Within GGA-PBEsol, A-Gd2O3 (applied [11-20]–[1-100] shear of +5.4%) is found to have a net moment of 2.80 μB/atom.